First-principles data

## Cu₂AsS₃ [No. 9]
r²SCAN results
elastic constant (C46): -5.3 GPa

## TiPd₃In [No. 15]
r²SCAN results
elastic constant (C46): -24.1 GPa

## Ti4WGe3 [I4/mcm]
r²SCAN results
elastic constant (C11): 327 GPa
elastic constant (C12): 109 GPa
elastic constant (C13): 75.0 GPa
elastic constant (C33): 314 GPa
elastic constant (C44): 56.4 GPa
elastic constant (C66): 115 GPa

## Sc₅NiIn₄ [No. 123]
r²SCAN results
elastic constant (C11): 119 GPa
elastic constant (C12): 54.2 GPa
elastic constant (C13): 62.0 GPa
elastic constant (C33): 109 GPa
elastic constant (C44): 58.1 GPa
elastic constant (C66): 48.8 GPa

## Ca₂MoO₄F [No. 12]
r²SCAN+U results
elastic constant (C46): 34.0 GPa

## PbZr3O4F6 [Fm-3m]
r²SCAN results
elastic constant (C11): 260 GPa
elastic constant (C12): 132 GPa
elastic constant (C44): 80.3 GPa

## C4H4N4O2Zn [P21/c]
r²SCAN+rVV10 results
elastic constant (C46): 1.2 GPa

## Sn₂OF₂ [No. 11]
r²SCAN+rVV10 results
remark: elastically unstable
elastic constant (C46): 2.9 GPa

## monoclinic GAB [No. 5]
r²SCAN results
elastic constant (C11): 271 GPa
elastic constant (C12): 182 GPa
elastic constant (C13): 146 GPa
elastic constant (C22): 416 GPa
elastic constant (C23): 131 GPa
elastic constant (C33): 303 GPa

## SmFe₂Ge₂ [No. 139]
r²SCAN results
elastic constant (C11): 173 GPa
elastic constant (C12): 90.1 GPa
elastic constant (C13): 70.8 GPa
elastic constant (C33): 187 GPa
elastic constant (C44): 54.8 GPa
elastic constant (C66): 83.8 GPa

## Zr2AuGa [P4/mmm]
r²SCAN results
elastic constant (C11): 130 GPa
elastic constant (C12): 129 GPa
elastic constant (C13): 109 GPa
elastic constant (C33): 191 GPa
elastic constant (C44): 82.4 GPa
elastic constant (C66): 37.7 GPa

## La₄AgCu₆S₁₀ [No. 2]
r²SCAN results
elastic constant (C24): 5.5 GPa
elastic constant (C25): -3.4 GPa
elastic constant (C26): -0.3 GPa
elastic constant (C34): 5.8 GPa
elastic constant (C35): 4.8 GPa
elastic constant (C36): -3.0 GPa

## ScIn2CrO6 [R3]
r²SCAN+U results
elastic constant (C15): -1.0 GPa

## half-Heusler ScPdBi [F-43m]
r²SCAN results
elastic constant (C11): 141 GPa
elastic constant (C12): 74.3 GPa
elastic constant (C44): 47.7 GPa

## YTiAsO [No. 129]
r²SCAN results
elastic constant (C11): 172 GPa
elastic constant (C12): 75.7 GPa
elastic constant (C13): 56.5 GPa
elastic constant (C33): 136 GPa
elastic constant (C44): 38.2 GPa
elastic constant (C66): 68.0 GPa

## Mg2Pt3O8 [C2/m]
r²SCAN results
elastic constant (C11): 155 GPa
elastic constant (C12): 70.0 GPa
elastic constant (C13): 122 GPa
elastic constant (C22): 284 GPa
elastic constant (C23): 107 GPa
elastic constant (C33): 293 GPa